Calculated properties

When Cd<sub>2</sub>MnPd<sub>5</sub> (C2/m, #12) is calculated with r²SCAN, the formation enthalpy is -0.40 eV per atom.
We ran r²SCAN on AlGe<sub>2</sub>Sc<sub>2</sub> (C2/m, #12) and found that its maximum ρλ over the transport axes is 34.6 ×10⁻¹⁶ Ω m².
When AsAuO<sub>2</sub> (C2/m, #12) is calculated with HSE, the calculated band-gap energy is 1.85 eV.
We ran r²SCAN on SrZn3Sn3 (R-3m) and found that its cell volume per atom is 24.2 A^3/atom.